PBEsol run on ScSn₂TaO₆ (space group Amm2, #38) finished: n∞ (orientational average) = 2.493